crystal & symmetry & theory & remark & result \\
\hline
antifluorite potassium telluride & - & r2SCAN & - & unit cell volume (12 atoms) 549.1 Å³ \\
CoAuCuIn & P42/mmc & PBEsol & not the ground state; doubtful & volume of the conventional unit cell 115.8 Å³; number of formula units Z 2 \\
CaMgSi & Pnma & PBEsol & - & unit cell volume 267.9 Å³; number of formula units Z 4; volume per atom 22.32 Å³ \\
Ca3AlO & Pm-3m & MACE-MPA-0 (machine-learned potential) & - & unit-cell volume (5 atoms) 114.8 Å³ \\